Crystal; Symmetry; Method; Result
rhombohedral Y2Cr2Co15; R-3m; r2SCAN meta-GGA; "Cr–Cr nearest-neighbor distance 1.91 angstrom; Co–Co nearest-neighbor distance 2.39 angstrom; Y–Co nearest-neighbor distance 2.91 angstrom"
hexagonal PrCuAl; P-62m; r2SCAN meta-GGA; "Cu–Al nearest-neighbor distance 2.62 angstrom; Pr–Cu nearest-neighbor distance 2.99 angstrom"
orthorhombic LaCo2Ga3; Cmcm; r2SCAN meta-GGA; "Co–Ga nearest-neighbor distance 2.41 angstrom; La–Ga nearest-neighbor distance 3.20 angstrom"
trigonal Na3Li2AlF9; P-3m1; r2SCAN meta-GGA; "Al–F nearest-neighbor distance 1.79 angstrom; Li–F nearest-neighbor distance 1.88 angstrom; Na–F nearest-neighbor distance 2.61 angstrom"
tetragonal ordered Rb0.5K1.5O; P-4m2; r2SCAN meta-GGA; "K–O nearest-neighbor distance 2.78 angstrom; Rb–O nearest-neighbor distance 2.83 angstrom"
monoclinic Ba3Ag2S4; C2/m; r2SCAN+rVV10; "Ag–S nearest-neighbor distance 2.58 angstrom; Ba–S nearest-neighbor distance 3.08 angstrom"
Y2Co5Ni5; Pmmm; r2SCAN meta-GGA; "Co–Co nearest-neighbor distance 2.35 angstrom; Co–Ni nearest-neighbor distance 2.41 angstrom; Y–Ni nearest-neighbor distance 2.81 angstrom"
orthorhombic Cs3TlAs2; Ibam; r2SCAN+rVV10; "Tl–As nearest-neighbor distance 2.81 angstrom; Cs–As nearest-neighbor distance 3.57 angstrom"
triclinic Li3Pu2Cl8; P-1; r2SCAN meta-GGA; "Li–Cl nearest-neighbor distance 2.49 angstrom; Pu–Cl nearest-neighbor distance 2.74 angstrom"
tetragonal Cr2FeRh9; P4/mmm; r2SCAN meta-GGA; "Cr–Rh nearest-neighbor distance 2.67 angstrom; Fe–Rh nearest-neighbor distance 2.67 angstrom; Rh–Rh nearest-neighbor distance 2.67 angstrom"
tetragonal Ta5GaGe2; I4/mcm; r2SCAN meta-GGA; "Ga–Ga nearest-neighbor distance 2.57 angstrom; Ta–Ta nearest-neighbor distance 2.57 angstrom; Ta–Ge nearest-neighbor distance 2.69 angstrom"
monoclinic CsK2TiF6; P2_1/c; r2SCAN+U; "Ti–F nearest-neighbor distance 1.96 angstrom; K–F nearest-neighbor distance 2.61 angstrom; Cs–F nearest-neighbor distance 2.81 angstrom"